Calculated properties

With r²SCAN, we obtain for triclinic MoNi3Pt [P-1] an E above hull of 104 meV per atom, a cohesive energy per atom of 5.10 eV/atom, a density of states at the Fermi energy of 1.08 per eV per atom, a bare electronic specific heat coefficient γ of 12.70 mJ/(mol K²), a volumetric mass density of 12.43 g/cm3 and a ΔEf with SOC of -0.050 eV/atom.